When LaNi₂Ir (R3m) is calculated with r²SCAN, the principal EFG component V_zz at the La site is -9.04 ×10²¹ V/m², the EFG asymmetry parameter η at the La site is 0.00, the absolute value of eQV_zz/h at the lanthanum nucleus is 45.0 MHz and the highest La NQR frequency is 9.65 MHz. We ran r2SCAN+U on FeH₂P₂O₇ (C2/c) (at T = 300 K) and found that its volumetric heat capacity at constant volume is 2.23 MJ/(m³ K).